DFT results

* BaMgGa3 (I-4m2): DFT (r2SCAN) unit cell volume 237.0 Å³, number of atoms in the cell 10
* NiFe (Fmmm): MEAM (force field) unit cell volume (Z = 16) 367.8 Å³, volume per atom 11.49 Å³
* PtHgPb (Imma): DFT-LDA unit cell volume 255.7 Å³, number of atoms in the cell 12
* TlEu2Br6 (P-31m): r²SCAN+rVV10 unit cell volume 336.1 Å³, number of atoms in the cell 9